Computed values

Within DFT (r2SCAN), Cs2Th(PO4)2 (I41/amd) is found to have a P–O nearest-neighbor distance of 1.54 Å, a Th–O nearest-neighbor distance of 2.39 Å and a Cs–O nearest-neighbor distance of 3.00 Å.